First-principles data

compound; space group; system; method; remark; result
thortveitite-type Zn2V2O7; -; -1.5% isotropic strain within the (001) plane; PBEsol; doubtful: it relaxed to a cell whose proportions differ from the given one's by over 8%; "reciprocal of the direction-averaged inverse hole effective mass 2.807 m_0; strain energy 2.574 meV atom⁻¹; half-trace of the in-plane stress tensor (compression negative) -2.102 GPa"
Cs2MgSiS4; I-42m; -; r²SCAN+D3(BJ)-ATM+SOC; -; reciprocal of the direction-averaged inverse hole effective mass 1.692 m_0
ZrRuFeSi; F-43m; -; HLE17; doubtful: the gap is so narrow that the bands may be inverted; reciprocal of the direction-averaged inverse hole effective mass 0.176 m_0
Sc2S2Se; Immm; -; TASK; doubtful; reciprocal of the direction-averaged inverse hole effective mass 0.385 m_0
Al4Te3S; Cm; -; r²SCAN+D3(BJ)-ATM; -; "reciprocal of the direction-averaged inverse hole effective mass 0.502 m_0; largest normal-mode wavenumber at the simulation cell's Brillouin-zone center 452.2 cm⁻¹; AlTe–AlS mixing energy (P-3m1 endmembers as reference) 42.64 meV atom⁻¹"
Cs4Li3AgTi2Te8; C2; -1% isotropic strain within the (001) plane; r²SCAN; -; "reciprocal of the direction-averaged inverse hole effective mass 0.892 m_0; strain energy 0.714 meV atom⁻¹; half-trace of the in-plane stress tensor (compression negative) -0.306 GPa"
Mg2CdZnS4; R3m; -; r²SCAN+D4; -; reciprocal of the direction-averaged inverse hole effective mass 1.393 m_0
KY2NbO6; C2/m; -; PBEsol; doubtful; reciprocal of the direction-averaged inverse hole effective mass 1.790 m_0
HfGeSeTe3; Cmc21; -; rev-vdW-DF2; -; reciprocal of the direction-averaged inverse hole effective mass 0.443 m_0
La2WO6; C2/m; -; r²SCAN; doubtful; reciprocal of the direction-averaged inverse hole effective mass 2.522 m_0
Ag2ZnSiSe2Te2; C2; [100] axis strained uniaxially by -1%; r²SCAN; doubtful; reciprocal of the direction-averaged inverse hole effective mass 0.279 m_0
NaRhSe2; R3m; -; mBEEF; doubtful; reciprocal of the direction-averaged inverse hole effective mass 1.763 m_0
Rb3Cr3SeS5; Cm; -; PBEsol; -; "reciprocal of the direction-averaged inverse hole effective mass 1.726 m_0; G_VRH 33.56 GPa; modulus of elasticity (Hill average) 84.31 GPa; largest normal-mode wavenumber at the simulation cell's Brillouin-zone center 311.1 cm⁻¹; largest single-site spin moment (m_max) 2.854 μ_B; RbCrSe2–RbCrS2 mixing energy (R3m endmembers as reference) 2.568 meV atom⁻¹"
HgZn4S2Te3; Cm; -2.25% isotropic strain within the (001) plane; r²SCAN; -; "reciprocal of the direction-averaged inverse hole effective mass 0.222 m_0; strain energy 7.481 meV atom⁻¹; half-trace of the in-plane stress tensor (compression negative) -2.047 GPa"
LiAgLuBiTe4; P2/m; -; HLE16; -; reciprocal of the direction-averaged inverse hole effective mass 0.264 m_0
C4H6N4O3S2; P-1; external pressure of 1 GPa; HSE06+D3; doubtful; reciprocal of the direction-averaged inverse hole effective mass 6.508 m_0
H4SnNCl3; R3; at the lattice parameters of H4SnNBr3; PBEsol; -; reciprocal of the direction-averaged inverse hole effective mass 0.488 m_0
Rh2BiAsS2; P21; -; PBEsol+U; -; reciprocal of the direction-averaged inverse hole effective mass 0.373 m_0
K2AlInSb2; Cm; (3,3) superlattice; r²SCAN; -; reciprocal of the direction-averaged inverse hole effective mass 0.474 m_0
InAsO4; C2221; -; PBEsol; doubtful: it relaxed to a cell whose proportions differ from the given one's by over 8%; "reciprocal of the direction-averaged inverse hole effective mass 4.686 m_0; G_VRH 9.02 GPa; modulus of elasticity (Hill average) 23.15 GPa; Hill-averaged Poisson ratio 0.283; longitudinal wave speed cL in a polycrystal 2.506 km s⁻¹"
FrRbKNaOBr2; Imm2; -; LDA; doubtful; reciprocal of the direction-averaged inverse hole effective mass 1.798 m_0
Sn2SeS; Pm; (3,3) superlattice; r²SCAN+rVV10; -; reciprocal of the direction-averaged inverse hole effective mass 0.154 m_0
C6FI2N3O6; C2; external pressure of 0.5 GPa; rVV10; -; reciprocal of the direction-averaged inverse hole effective mass 3.497 m_0
YIn2Ga2N5; Immm; -; r²SCAN; -; reciprocal of the direction-averaged inverse hole effective mass 0.513 m_0